ordered Hf$_{0.5}$Ti$_{0.5}$B$_2$ in Pmmm was studied in MS2 (remark: doubtful: it includes the strain energy of another functional's geometry), where its E$_{mix}$ (ref. TiB$_2$ and HfB$_2$, both P6/mmm) equals 20.44 meV/atom.